First-principles data

compound  space group  case  functional  remark  result
ordered Mg0.5Cd0.5Te  Pmc2_1  V(Te), Wyckoff position 2a (0, 0.16, 0.63)  DD-RSH-CAM  further charges may be stable  charge-state transition level (+2/0) referenced to the VBM 1.51 eV; charge-state transition level (+2/0) under the CBM 1.46 eV; charge-state transition level (0/−2) referenced to the VBM 2.55 eV; charge-state transition level (0/−2) under the CBM 0.42 eV
diamond cubic Si  Fd-3m  Ni(i)-B(Si) complex  r²SCAN  -  charge-state transition level (0/−1) referenced to the VBM 0.17 eV
orthorhombic BaZn2As2  -  V(Ba)  HSE  -  charge-state transition level (0/−1) referenced to the VBM 0.00 eV; charge-state transition level (0/−1) under the CBM 0.78 eV; charge-state transition level (−1/−2) referenced to the VBM 0.04 eV; charge-state transition level (−1/−2) under the CBM 0.74 eV
Mg2OSe  Pmmn  Tm(Mg), Wyckoff position 2a (0.25, 0.25, 0.17)  r²SCAN with HSE06 band edges  further charges may be stable; 4f levels left out  charge-state transition level (+1/0) referenced to the VBM 2.95 eV; charge-state transition level (+1/0) under the CBM 0.62 eV